First-principles data

r²SCAN run on RbGd₃F₁₀ (rubidium gadolinium fluoride) in #186 finished: electron density-of-states effective mass = 38 m0, CB effective density of states at 300 K = 5.9e+21 per cm³, energy difference from the first conduction band to the next with the same spin = 0.00 eV, hole effective mass m_p* = 37 m0, DOS effective mass m*_DOS (holes) = 13 m0, N_v at 300 K = 1.2e+21 per cm³